Simulation summary

r²SCAN with HSE06 band edges gives a substitutional oxygen impurity at the phosphorus site in ordered BeSnAs1.5P0.5 in #5 (remark: further charges may be stable) an emission width at 300 K (electron capture at charge +1) of 0.33 eV.
r²SCAN with HSE06 band edges gives a substitutional tantalum impurity at the carbon site in Si2(CN2)N2 in #41 (remark: further charges may be stable) an emission width at 300 K (hole capture at charge 0) of 0.92 eV.
r²SCAN with HSE06 band edges gives a substitutional nitrogen impurity at the oxygen site in NaY(PO4)F in #12 (Wyckoff 8j, x = 0.19, y = 0.32, z = 0.65) an emission width at 300 K (electron capture at charge 0) of 0.84 eV.
r²SCAN with HSE06 band edges gives a substitutional terbium impurity at the strontium site in Ba6SrZr(BO3)6 in #148 (remark: further charges may be stable) an emission width at 300 K (hole capture at charge 0) of 0.75 eV.
r²SCAN with HSE06 band edges predicts that a substitutional magnesium impurity at the lanthanum site in pyrochlore La2Zr2O7 (remark: further charges may be stable) has an emission width at 300 K (electron capture at charge 0) of 0.69 eV.
r²SCAN with HSE06 band edges predicts that a cadmium-site vacancy in wurtz-stannite AgCd2GaS4 (remark: further charges may be stable) has an emission width at 300 K (electron capture at charge -1) of 0.32 eV.
r²SCAN with HSE06 band edges gives a native selenium interstitial in ordered Cd0.2Zn0.8Se in #119 an emission width at 300 K (electron capture at charge +1) of 0.26 eV.
r²SCAN with HSE06 band edges gives a substitutional neodymium impurity at the gold site in Au2O3 in #43 an emission width at 300 K (electron capture at charge +1) of 0.27 eV.